Calculated properties

1. spinel Na2WO4: DFT-r2SCAN Na phonon band center 200 cm⁻¹, W phonon band center 193 cm⁻¹, O phonon band center 455 cm⁻¹
2. orthorhombic MnSbSe2Br (Pnma): r2SCAN+rVV10 ⟨V_Bader⟩(Mn) 12.4 Å3, ⟨V_Bader⟩(Sb) 23.7 Å3, ⟨V_Bader⟩(Se) 28.7 Å3, ⟨V_Bader⟩(Br) 32.3 Å3
3. tetragonal LiBa4Ga5Se12 (P-421c): HSEsol ΔHf -1.41 eV/atom
4. tetragonal BiOCl, Cl_i, Δμ at the growth limit of lowest defect ΔHf: r2SCAN+rVV10 with HSE06 band edges defect formation energy with EF halfway between the VBM and CBM 3.65 eV
5. hexagonal ScO (P63/mmc): DFT-r2SCAN ΔHf -3.13 eV/atom
6. orthorhombic SrPdS2 (Cmcm): DFT-r2SCAN c-axis hole effective mass 0.67 m0, hole effective mass along b 17 m0, mh* along a 32 m0
7. tetragonal CuAs2O4 (P42/mbc): vdW-DF3-opt2 stiffness matrix element C33 141 GPa, stiffness matrix element C44 7.6 GPa, stiffness matrix element C66 24.2 GPa
8. Cu4AgAl5 (P4/mmm), -1.2% uniaxial strain along [110]: HSEsol V/N 13.6 Å3/atom
9. cubic TiNiZn3 (Pm-3m): DFT-r2SCAN orbital-resolved DOS at EF for Ti 3d (eV⁻¹ per Ti atom) 1.02, orbital-resolved DOS at EF for Ni 3d (eV⁻¹ per Ni atom) 0.44, orbital-resolved DOS at EF for Zn 3d (eV⁻¹ per Zn atom) 0.010
10. P63/mmc TiSe(10-10) on P4/mmm NbIr(101): r2SCAN+rVV10 ideal work of separation 2.29 J/m2, minimum atom–atom distance between film and substrate 2.44 Å, work function of the film minus that of the substrate -0.403 eV
11. rhombohedral CeCr6S8 (R-3): DFT-r2SCAN nearest-neighbour Cr–S distance 2.34 Å, nearest-neighbour Ce–S distance 2.84 Å
12. tetragonal CS2 (P42/mnm): optB86b-vdW stiffness matrix element C33 9.60 GPa, stiffness matrix element C44 3.44 GPa, Poisson's ratio (Voigt–Reuss–Hill average) 0.367